DFT results

- GaNiPdHf in F-43m: PBEsol lowest optical phonon at the zone centre (negative if imaginary) 94.48 cm⁻¹
- K2FrF3 in P-3m1, uniaxially strained by +2.4% along [0001]: PET-MAD-S 1.6 (machine-learned potential) lowest optical phonon at the zone centre (negative if imaginary) 39.23 cm⁻¹
- BiZnSrNa in F-43m, lattice parameters set to NaSrHgBi values: SevenNet-0 (machine-learned potential) lowest optical phonon at the zone centre (negative if imaginary) 46.42 cm⁻¹
- LaRa2SbO6 in R-3, uniaxially strained by +1.5% along [11-20]: r2SCAN lowest optical phonon at the zone centre (negative if imaginary) 23.34 cm⁻¹, mean electronic relative permittivity 4.063, long-wavelength refractive index (mean over directions) 2.016
- zinc-blende InSb in F-43m, +2.4% uniaxial strain along [110]: LDA lowest optical phonon at the zone centre (negative if imaginary) 174.4 cm⁻¹
- SnTe in R-3m, -0.75% biaxial strain in the (0001) plane: optB88-vdW lowest optical phonon at the zone centre (negative if imaginary) 39.59 cm⁻¹
- YSeF in P4/nmm: r2SCAN lowest optical phonon at the zone centre (negative if imaginary) 98.42 cm⁻¹, mean electronic relative permittivity 6.143, long-wavelength refractive index (mean over directions) 2.478
- Cs2AuBr in P4/mmm: HSE06 lowest optical phonon at the zone centre (negative if imaginary) 33.73 cm⁻¹
- KBa2SbO5 in Immm, on the lattice of KBa2BiO5: r2SCAN lowest optical phonon at the zone centre (negative if imaginary) -32.89 cm⁻¹, mean electronic relative permittivity 3.524, long-wavelength refractive index (mean over directions) 1.877
- InPt2Zn in Pmm2: LDA lowest optical phonon at the zone centre (negative if imaginary) 50.72 cm⁻¹
- Au2TaZr5 in P-4m2: PET-OMat-S (machine-learned potential) lowest optical phonon at the zone centre (negative if imaginary) 77.30 cm⁻¹
- L12 Rh3Ta, uniaxially strained by -3.6% along [110]: r2SCAN lowest optical phonon at the zone centre (negative if imaginary) 121.7 cm⁻¹